Simulation summary

## MgCu<sub>7</sub>O<sub>8</sub> (#8)
GGA-PBEsol results
unit cell volume (32 atoms): 357.5 Å³

## La3Bi5O12 (I-43m)
r²SCAN results
unit cell volume (80 atoms): 1464 Å³

## YMgPd<sub>4</sub>In<sub>2</sub> (#166)
r²SCAN results
unit cell volume (hexagonal axes, 24 atoms): 431.0 Å³

## Li<sub>2</sub>HgI<sub>4</sub> (#6)
r²SCAN results
unit cell volume (7 atoms): 261.4 Å³

## ScNi<sub>5</sub>In<sub>2</sub> (#139)
GGA-PBEsol results
unit cell volume: 217.9 Å³
number of formula units Z: 2

## SmMn<sub>2</sub>Ni<sub>4</sub>Ge<sub>4</sub> (#121)
GGA-PBE results
unit cell volume (Z = 2): 351.8 Å³

## SnZr2S3Se3 (R3)
rev-vdW-DF2 results
unit cell volume (hexagonal axes, 27 atoms): 662.7 Å³
volume per atom: 24.54 Å³

## Mn<sub>2</sub>VO<sub>5</sub> (#15)
r²SCAN+U results
unit cell volume: 393.9 Å³
number of atoms in the cell: 32

## SiN<sub>2</sub>O<sub>7</sub> (#176)
r²SCAN results
unit cell volume (20 atoms): 193.2 Å³

## Al<sub>2</sub>AsBi (#160)
r²SCAN results
unit cell volume (hexagonal axes, 24 atoms): 654.8 Å³
volume per atom: 27.28 Å³

## Co3NiIr2 (Pm)
r²SCAN results
unit cell volume (Z = 1): 72.60 Å³

## Pb<sub>4</sub>Ge<sub>3</sub>Sn (#160)
HSE results
unit cell volume (hexagonal axes): 800.8 Å³
number of atoms in the cell: 24

## TaMo<sub>4</sub>Ga (#65)
r²SCAN results
unit cell volume: 190.2 Å³
number of formula units Z: 2

## Ba2HfPtO6 (Fm-3m)
MACE-MPA-0 (machine-learned potential) results
unit cell volume: 565.7 Å³
number of atoms in the cell: 40
volume per atom: 14.14 Å³

## orthorhombic SiSe<sub>2</sub>
rev-vdW-DF2 results
unit cell volume: 331.9 Å³
number of formula units Z: 4

## H2AlBr5 (P1)
HSE06+D3 results
unit cell volume (Z = 1): 244.8 Å³

## ZnTe (#180)
r²SCAN results
unit cell volume (Z = 3): 155.5 Å³

## minrecordite CaZn(CO<sub>3</sub>)<sub>2</sub>
r²SCAN+rVV10 results
unit cell volume (hexagonal axes, Z = 3): 317.1 Å³

## In<sub>2</sub>Te (#63)
GGA-PBEsol results
unit cell volume: 353.4 Å³
number of atoms in the cell: 12

## Sn<sub>4</sub>SSe<sub>2</sub>Te (#12)
HSE results
unit cell volume (16 atoms): 442.6 Å³

## YGe<sub>2</sub>NbO<sub>6</sub> (#38)
HSE results
unit cell volume: 303.5 Å³
number of formula units Z: 2
volume per atom: 15.18 Å³

## Ag2PbBr4 (I4/mmm)
r²SCAN results
unit cell volume (14 atoms): 407.4 Å³

## PtPd<sub>2</sub>Al (#69)
vdW-DF-cx results
unit cell volume (Z = 8): 463.9 Å³

## CuBS<sub>2</sub> (#26)
r²SCAN results
unit cell volume: 113.0 Å³
number of atoms in the cell: 8

## Hf<sub>4</sub>MoSi<sub>3</sub> (#140)
SevenNet-l3i5 (machine-learned potential) results
unit cell volume: 559.8 Å³
number of formula units Z: 4

## zinc-blende SiGe (F-43m)
GGA-PBEsol results
unit cell volume (8 atoms): 171.6 Å³
volume per atom: 21.45 Å³

## B<sub>4</sub>As<sub>3</sub>P (#186)
r²SCAN results
unit cell volume (Z = 2): 210.4 Å³

## Pu<sub>2</sub>Ni<sub>4</sub>GaSi<sub>3</sub> (#115)
r²SCAN results
unit cell volume (Z = 1): 151.8 Å³

## KHg<sub>2</sub>AlO<sub>4</sub> (#13)
r²SCAN results
unit cell volume (Z = 2): 290.2 Å³

## HgGa4P4Te (R3m)
GGA-PBEsol results
unit cell volume (hexagonal axes, 30 atoms): 671.4 Å³

## tetragonal ZrOS (#129)
r²SCAN+D3(BJ) results
unit cell volume: 81.71 Å³
number of atoms in the cell: 6

## HfPbSi<sub>2</sub>O<sub>8</sub> (#35)
GGA-PBE results
unit cell volume: 255.8 Å³
number of atoms in the cell: 24
volume per atom: 10.66 Å³